Simulation summary

In6Al7 in R-3m
functional: r2SCAN
mean Bader effective charge QB of In: -0.06 e
mean Bader effective charge QB of Al: 0.05 e

orthorhombic bismuth scandium oxide (BiScO₄) in Cmmm, Cl_O center, 4g, (x, y, z) = (0.31, 0, 0), μi fixed by the compound's decomposition phases
functional: r2SCAN with HSE06 band edges
remark: further charges may be stable
defect formation energy at mid-gap: 2.44 eV